evGW0@r²SCAN run on BaMgLaRuO6 in I-4 (remark: not the ground state) finished: calculated largest E_g near the Fermi energy = 2.355 eV, calculated HOMO-LUMO gap = 2.355 eV
r²SCAN run on ScCo2SiC in Cmcm finished: cell volume per atom = 11.9 Å³ per atom
PBEsol run on Na2SrPbCl6 in R3 finished: C33 = 26.30 GPa, C44 = 10.27 GPa, ν_VRH = 0.340, longitudinal sound speed in the polycrystalline material = 3.163 km/s, transverse wave speed c_T in a polycrystalline solid = 1.559 km/s, θ_D from the mean sound velocity = 171.2 K
r²SCAN+U run on (1 0 0) orthorhombic yttrium chromite surface, top layer 2 O, then Y finished: O surface-atom displacement along the outward normal, referenced to the slab center = -0.22 Å
PBEsol run on Hf2TiInC in P4/mmm finished: lowest optical phonon frequency at Γ (imaginary shown as negative) = 123.2 1/cm
r²SCAN+rVV10 run on PdPtBi4 in P4/mmm finished: main component V_zz of the EFG tensor at Bi = 5.16 ×10²¹ V/m², Bi-site field-gradient asymmetry parameter = 0.85
r²SCAN run on Zr6CuGa2 in P-62m finished: perceptual lightness L* = 80, a* coordinate in CIELAB color space = -2, colour coordinate b* = 7, C*_ab = 7
r²SCAN shifted to the HSE06 gap run on Rb3K2IO6 in C2/m finished: long-wavelength limit of the optical refractive index n_∞ = 1.69, optical dielectric constant = 2.86, n at 589 nm = 1.72, long-wavelength birefringence = 0.016, Δn at 589 nm = 0.018, ν_d = 38
RPA@r²SCAN run on AsSe2 in R-3m finished: formation energy per atom = 0.02 eV/atom
SOGGA11 run on Zr5Te6 in P-3m1, point defect Sb_Zr (site 1 of 4), 1 in 15 (remark: doubtful: it includes the strain energy of another functional's geometry) finished: substitutional energy = 3.74 eV
r²SCAN+U run on La2MgMnO6 in R-3, neutral point defect V_La, La-rich finished: change in total magnetization = 1 μ_B
r²SCAN+rVV10 run on Sc5SiTe5 in C2/m finished: intraband plasma frequency = 2.50 eV, root-mean-square Fermi velocity = 4.81 ×10⁵ m/s, ρ_0 × λ = 38.7 ×10⁻¹⁶ Ω m², lowest Drude plasma frequency = 2.30 eV, ħω_p (max) = 2.83 eV, best-axis ρλ = 31.7 ×10⁻¹⁶ Ω m²
r²SCAN+rVV10 run on SiSe in Cmc21, at 600 K finished: median phonon MFP for thermal transport = 10 nm, median speed of heat-carrying phonons = 3.0 km/s, median lifetime of the phonons responsible for heat conduction = 3.6 ps
r²SCAN+rVV10 run on CsLuCdTe3 in Cmcm finished: formation energy per atom = -1.24 eV/atom
r²SCAN run on Ca7In3O2 in Cmmm, at 1 GPa finished: calculated electronic band gap = 0.00 eV
LDA run on Li2HgGeS2Se2 in Fmm2, on the lattice of Li2HgSiS2Se2 finished: calculated minimum direct energy gap = 1.197 eV
r²SCAN+U run on Li3Ni2Fe2O8 in P-1 finished: cell volume per atom = 9.3 Å³ per atom
r²SCAN run on YVS3 in Pnma finished: main component V_zz of the EFG tensor at Y = -5.77 ×10²¹ V/m², Y-site field-gradient asymmetry parameter = 0.37, main component V_zz of the EFG tensor at V = 5.57 ×10²¹ V/m², V-site field-gradient asymmetry parameter = 0.85, modulus of the vanadium nuclear quadrupole coupling e²Qq/h = 7.01 MHz, highest pure quadrupole resonance frequency of vanadium = 1.38 MHz
PET-OMat-S (machine-learned potential) run on Ti5In2Sb in I4/mmm, neutral point defect Sb_In, 32-atom cell, from the pure elements finished: formation energy E_f = -0.07 eV
HISS run on GeSn9 in R3m, -1.5% biaxial strain in the (0001) plane finished: calculated electronic band gap = 0.00 eV
r²SCAN + SOC run on SrPtGeO5 in C2/c (remark: The undoped crystal's own electrons and holes change the coefficient by 10 μV/K or more up to 10¹⁹ per cm³ at 600 K and up to 10²⁰ at 900 K, and the second set's often at heavier doping and lower temperature too. Those values, of which some even have their sign reversed, hang on the gap, and on giving electrons and holes the same relaxation time. r2SCAN usually makes a gap too narrow. HSE06 gives these bands a gap of 1.90 eV) finished: intrinsic conductivity per unit relaxation time (σ/τ) at T = 600 K = 0.034 ×10¹⁸ per Ω m s, intrinsic conductivity per unit relaxation time (σ/τ) at T = 900 K = 0.38 ×10¹⁸ per Ω m s
r²SCAN with HSE06 band edges run on AgAlGe2O6 in C2/c, point defect Mg_Al, in equilibrium with the phases into which the crystal would decompose (remark: further charges may be stable) finished: E_f(q = 0, E_F = E_VBM) = 0.82 eV, E_f(q = -1, E_F = E_VBM) = 2.33 eV
r²SCAN+rVV10 run on Ba4GaN in C2/m finished: E_coh per atom = 3.24 eV/atom, volumetric mass density = 4.71 g/cm^3
r²SCAN run on Ca3Pd9GeB2 in P-3m1 finished: Ca 3d partial density of states at the Fermi level per eV per Ca atom = 0.17, Pd 4d partial density of states at the Fermi level per eV per Pd atom = 0.19, Ge 4s partial density of states at the Fermi level per eV per Ge atom = 0.023, Ge 4p partial density of states at the Fermi level per eV per Ge atom = 0.80, B 2p partial density of states at the Fermi level per eV per B atom = 0.39